Cs2CrTiCl6 [C2/m]
functional: r2SCAN+U
unit-cell volume: 577.8 Å³
number of atoms in the cell: 20

Al3B5N8 [Cm]
functional: r²SCAN
unit-cell volume (32 atoms): 241.2 Å³

Pb3ZnSeTe3 [Cm]
functional: MACE-MPA-0 (machine-learned potential)
unit-cell volume: 553.2 Å³
number of atoms in the cell: 16

Sr2OIF [Cmme]
functional: r2SCAN+rVV10
unit-cell volume (Z = 4): 484.4 Å³

Pd2CuAg [R-3m]
functional: r²SCAN
unit-cell volume (hexagonal axes, Z = 3): 176.2 Å³
volume per atom: 14.68 Å³

Sr2ZrTiO6 [P4/mmm]
functional: PBEsol
unit-cell volume (10 atoms): 129.2 Å³

Pb2ZnOsO6 [I4/m]
functional: r²SCAN
unit-cell volume: 252.2 Å³
number of atoms in the cell: 20

Ba4Au2AsP [P2/m]
functional: PET-MAD-S 1.6 (machine-learned potential)
unit-cell volume: 295.1 Å³
number of formula units Z: 1

Y2PtO2 [I4/mmm]
functional: SevenNet-l3i5 (machine-learned potential)
unit-cell volume: 180.6 Å³
number of atoms in the cell: 10

SrZnOTe [P63mc]
functional: r2SCAN+D4
unit-cell volume (8 atoms): 185.4 Å³

PbAs2O6 [P6_3/mcm]
functional: r²SCAN
unit-cell volume (18 atoms): 228.8 Å³
volume per atom: 12.71 Å³

Ba4CuAgSc2O8 [I4/mmm]
functional: MACE-MPA-0 (machine-learned potential)
unit-cell volume (32 atoms): 645.4 Å³

Y2NiInGe5 [Amm2]
functional: r²SCAN
unit-cell volume (Z = 2): 361.8 Å³
volume per atom: 20.10 Å³

ScIn4AlN6 [Cm]
functional: PET-MAD-S 1.6 (machine-learned potential)
unit-cell volume (Z = 2): 346.5 Å³

4H-BaGeO3 [P63/mmc]
functional: r²SCAN
unit-cell volume: 256.8 Å³
number of formula units Z: 4
volume per atom: 12.84 Å³

HfNb3(PO4)6 [R3]
functional: r²SCAN
unit-cell volume (hexagonal axes): 1484 Å³
number of atoms in the cell: 102

Li3Al2 [R-3m]
functional: PBE
unit-cell volume (hexagonal axes): 243.8 Å³
number of atoms in the cell: 15
volume per atom: 16.25 Å³

Sc3PdGa2 [P4/mmm]
functional: SevenNet-l3i5 (machine-learned potential)
unit-cell volume: 112.7 Å³
number of atoms in the cell: 6
volume per atom: 18.79 Å³

minrecordite (CaZnC2O6)
functional: PBE
unit-cell volume (hexagonal axes): 334.2 Å³
number of formula units Z: 3

HfTiN2 [R-3m]
functional: r²SCAN
unit-cell volume (hexagonal axes): 127.3 Å³
number of formula units Z: 3

LaMgNi2P2 [P-3m1]
functional: r²SCAN
unit-cell volume: 96.00 Å³
number of formula units Z: 1

Ga3AlP3Sb [R3m]
functional: r²SCAN
unit-cell volume (hexagonal axes): 535.6 Å³
number of formula units Z: 3
volume per atom: 22.32 Å³

TaAlB [Cmcm]
functional: PBEsol
unit-cell volume: 148.3 Å³
number of atoms in the cell: 12

CsRb3Sr4Sb4 [I4mm]
functional: PBEsol
unit-cell volume: 1075 Å³
number of formula units Z: 2

CaMgTeSO8 [P3m1]
functional: PET-OMat-S (machine-learned potential)
unit-cell volume: 175.0 Å³
number of formula units Z: 1

inverse Heusler Mn2RuSi
functional: MACE-MPA-0 (machine-learned potential)
unit-cell volume (16 atoms): 193.6 Å³

GaAlAs2 [Pmc2_1]
functional: PBEsol
unit-cell volume: 182.4 Å³
number of formula units Z: 2
volume per atom: 22.80 Å³

RaAs2O6 [P-31m]
functional: r2SCAN+D3(BJ)-ATM
unit-cell volume (9 atoms): 125.5 Å³

ScMnGa [P4/nmm]
functional: SevenNet-l3i5 (machine-learned potential)
unit-cell volume (6 atoms): 101.2 Å³

Hg7S6Se [R3m]
functional: BEEF-vdW
unit-cell volume (hexagonal axes, 42 atoms): 1194 Å³

Hf5Co4Rh [P4/mmm]
functional: r²SCAN
unit-cell volume: 162.1 Å³
number of atoms in the cell: 10

Sr2PdZnN [P4/mmm]
functional: LDA
unit-cell volume (Z = 1): 99.65 Å³